r²SCAN run on In₂Si (space group Fm3̄m) finished: cell volume (12 atoms) = 302.3 Å³
PBEsol run on zinc-blende ZnSe finished: cell volume = 179.2 Å³, number of formula units Z = 4
r²SCAN run on Ti2CoAl8 (space group P4/mmm) finished: cell volume = 167.5 Å³, number of atoms in the cell = 11
PBE run on InBP₂ (space group R3m) finished: cell volume (hexagonal axes, 12 atoms) = 222.6 Å³
PBEsol run on Ta₄SbC₂As (space group P6̄m2) finished: cell volume = 117.5 Å³, number of atoms in the cell = 8, volume per atom = 14.69 Å³
r²SCAN run on La₃C₁₄ (space group C2/m) finished: cell volume (Z = 2) = 411.1 Å³
r²SCAN run on MgCu2SiSe4 (space group I-42m) finished: cell volume = 350.7 Å³, number of atoms in the cell = 16
PBEsol+U run on Sn₂STe (space group P4/mmm) finished: cell volume = 110.8 Å³, number of formula units Z = 1